Simulation summary

HSE06 hybrid DFT predicts that Y8GeTe4Se3 (R-3m) has a calculated bandgap energy of 0.00 eV.
GW (G0W0 from r2SCAN) gives AgAuF4 (I4/mcm) a calculated bandgap energy of 2.94 eV.
HSE06 hybrid DFT gives Au4SnO4 (P42/n) a calculated bandgap energy of 0.88 eV.
HSE06 hybrid DFT predicts that CsC2N2I3 (Pmmn) has a calculated bandgap energy of 4.33 eV.
r2SCAN+D3(BJ)-ATM gives ordered Cs0.5Rb0.5LiZnO2 (C222) a calculated bandgap energy of 3.06 eV.
G0W0 with spin-orbit coupling gives KTlS (P21/m) a calculated bandgap energy of 2.62 eV.
optB88-vdW gives Hf5Au (P4/mmm) a calculated bandgap energy of 0.00 eV.
HSE06 hybrid DFT predicts that ThAsN (P21/m) (remark: without spin-orbit coupling) has a calculated bandgap energy of 0.00 eV.
HSE06 hybrid DFT predicts that C7H6AgNO2 (Pna21) has a calculated bandgap energy of 3.69 eV.
PBE0 gives La3YLu2O9 (P3m1) (ε_[0001] = +1%, uniaxial) a calculated bandgap energy of 6.09 eV.
r2SCAN meta-GGA predicts that SrZrO3 (P4/mbm) has a calculated bandgap energy of 3.84 eV.
HSE06 hybrid DFT gives zincblende zinc(II) oxide a calculated bandgap energy of 2.40 eV. As measured, it has a band gap of 3.27 eV (zinc blende).
HSE06 hybrid DFT gives AlSiP (P3m1) (-4.5% [0001] uniaxial strain, lateral dimensions fixed) a calculated bandgap energy of 1.32 eV.
HSE06 hybrid DFT gives Sn5S2Se2Te (R3m) (+1.2% biaxial strain in the (10-10) plane) a calculated bandgap energy of 0.24 eV.
HSE06 hybrid DFT predicts that Pb4CdS3Se2 (R3m) has a calculated bandgap energy of 1.00 eV.
v2-sregTM predicts that FeGe4O4 (Ibam) has a calculated bandgap energy of 0.00 eV.
r2SCAN meta-GGA gives AgGe2SiP4 (Fmm2) a calculated bandgap energy of 0.00 eV.
HSE06 hybrid DFT predicts that Ag6ZnF12 (R-3) has a calculated bandgap energy of 0.00 eV.
HSE06 hybrid DFT gives BaYNiS3 (Cmcm) a calculated bandgap energy of 1.15 eV.
HSE06 hybrid DFT predicts that Sr6MgW4O18 (P1) has a calculated bandgap energy of 2.00 eV.
r2SCAN meta-GGA predicts that NaCu3S3 (P-31m) has a calculated bandgap energy of 0.00 eV.
WC gives PbTiS3 (Pm-3m) a calculated bandgap energy of 0.00 eV.
HSE06 hybrid DFT predicts that Na2DyBiS4 (P2/m) (remark: 4f levels left out) has a calculated bandgap energy of 2.73 eV.
r2SCAN+U predicts that barium cobalt orthosilicate (BaCoSiO4) (P63) has a calculated bandgap energy of 3.60 eV.
HSE06 hybrid DFT predicts that Fe2Si3 (Pbcn) has a calculated bandgap energy of 1.29 eV.
HSE06 hybrid DFT predicts that La2CSe (R-3m) has a calculated bandgap energy of 0.37 eV.
HSEsol gives ordered MgTiIrIn0.5Al0.5 (P-4m2) (+1% biaxial strain parallel to (001), zero out-of-plane strain) a calculated bandgap energy of 1.20 eV.
HSE06 hybrid DFT gives Cm2GeMoO8 (I-4) a calculated bandgap energy of 3.71 eV.
HSE06 hybrid DFT gives FrBeF3 (Pnma) a calculated bandgap energy of 8.23 eV.
vdW-DF3-opt2 predicts that ordered Sr0.2Ca0.8O (C2/m) (+1.6% biaxial strain parallel to (001), zero out-of-plane strain) has a calculated bandgap energy of 3.46 eV.
r2SCAN meta-GGA predicts that SnCd3Se4 (I4/mmm) (at the lattice parameters of SnGe3Se4) has a calculated bandgap energy of 0.00 eV.
DFT (PBEsol) gives BaCrNiAs2 (I-4m2) (under an applied pressure of 16 GPa) a calculated bandgap energy of 0.00 eV.